We ran r2SCAN-L on orthorhombic NbHfC [Fmmm] and found that its unit-cell volume (Z = 8) is 331.7 Å³ and its volume per atom is 13.82 Å³. We ran GGA-PBEsol on monoclinic InAl₃S₄Se₂ [Cm] and found that its unit-cell volume is 509.5 Å³ and its number of formula units Z is 2. When Cs2CaCl4 [I4/mmm] is calculated with HSEsol, the unit-cell volume is 485.1 Å³, the number of atoms in the cell is 14 and the volume per atom is 34.65 Å³. We ran r²SCAN on trigonal tellurium [P3₁21] and found that its unit-cell volume (3 atoms) is 109.3 Å³. We ran r²SCAN on Zn5In2Te4Se4 [C2] and found that its unit-cell volume is 839.7 Å³, its number of formula units Z is 2 and its volume per atom is 27.99 Å³. When trigonal MoWSSe₃ [P3m1] is calculated with GFN1-xTB (tight binding), the unit-cell volume is 112.4 Å³ and the number of formula units Z is 1. When hexagonal SnZnMg [P6₃/mmc] is calculated with GGA-PBEsol, the unit-cell volume (6 atoms) is 121.0 Å³. When hexagonal IrAuO₂ [P6₃/mmc] is calculated with MACE-MPA-0 (machine-learned potential), the unit-cell volume (8 atoms) is 107.9 Å³.